Calculated properties

HSE06+SOC gives Zr2NiRuBi2 (I-42d, no. 122) an intrinsic electron or hole concentration at 600 K of 1e+17 cm^-3 and an intrinsic electron or hole concentration at 900 K of 2.1e+18 cm^-3.

r²SCAN+SOC gives SrCaSb (I4/mmm) (remark: The undoped crystal's own electrons and holes change the coefficient by 10 μV/K or more up to 10¹⁸ per cm³ at 300 K, up to 10²⁰ at 600 K and up to 10²¹ at 900 K, and the second set's often at heavier doping and lower temperature too. Those values, of which some even have their sign reversed, hang on the gap, and on giving electrons and holes the same relaxation time. r2SCAN usually makes a gap too narrow) an intrinsic electron or hole concentration at room temperature of 2.2e+17 cm^-3, an intrinsic electron or hole concentration at 600 K of 1.4e+19 cm^-3 and an intrinsic electron or hole concentration at 900 K of 6.8e+19 cm^-3.

HSE06+SOC predicts that W2MoSe4S2 (P3m1) has an intrinsic electron or hole concentration at 600 K of 1.3e+16 cm^-3 and an intrinsic electron or hole concentration at 900 K of 3.4e+17 cm^-3.

HSE06+SOC predicts that InSbSe2 (R-3m) has an intrinsic electron or hole concentration at room temperature of 2.2e+19 cm^-3, an intrinsic electron or hole concentration at 600 K of 4.5e+19 cm^-3 and an intrinsic electron or hole concentration at 900 K of 8.9e+19 cm^-3.